First-principles data

Compound	Space group	Functional	Remark	Result
LaNi5Zn7	No. 44	r²SCAN	-	minimum Ni–Zn interatomic distance 2.45 angstrom; NN Ni–Ni separation 2.47 angstrom; NN Zn–Zn separation 2.55 angstrom; minimum La–Zn interatomic distance 2.89 angstrom
MgTi4Rh5	No. 123	r²SCAN	elastically unstable	elastic constant C11 196 GPa; elastic constant C12 207 GPa; elastic constant C13 131 GPa; elastic constant C33 252 GPa; elastic constant C44 63.4 GPa; elastic constant C66 71.8 GPa